PBEsol gives BaSrAg2Te2F2 (P4mm) a volume of the unit cell (8 atoms) of 183.4 Å³ and a volume per atom of 22.92 Å³.
r²SCAN+rVV10 predicts that In₂Se₂S (I4₁md, no. 109) has a volume of the unit cell (20 atoms) of 658.2 Å³.
PBE+U predicts that Na2Co3TaO8 (P1) has a volume of the unit cell (28 atoms) of 337.1 Å³.
r2SCAN predicts that SrHf₆N₄S₄ (P2/m, no. 10) has a volume of the unit cell of 244.5 Å³, a number of atoms in the cell of 15 and a volume per atom of 16.30 Å³.
r2SCAN gives Er2Ni2Sn (P4/mbm) a volume of the unit cell of 189.9 Å³ and a number of atoms in the cell of 10.
TM predicts that Rb₂TlCl₅ (I4mm, no. 107) has a volume of the unit cell (Z = 2) of 524.6 Å³.
r2SCAN gives Mg₃Al₄C₄S (R-3m, no. 166) a volume of the unit cell (hexagonal axes) of 884.9 Å³ and a number of formula units Z of 6.
PBEsol predicts that MgHgZn2Se2S2 (Cm) has a volume of the unit cell (16 atoms) of 368.9 Å³.